According to r²SCAN+DMFT at 600 K with U = 7.4 eV and a fixed double counting, tetragonal Fe₅B₃ in I4/mcm (u: 7.4, double counting: fixed, bands: r2scan, kelvin: 600) has a resistivity's change with a tenth of the assumed scattering rate of 11 % and a paramagnet's electronic thermal conductivity at 600 K by DMFT of 16.2 W/(m K).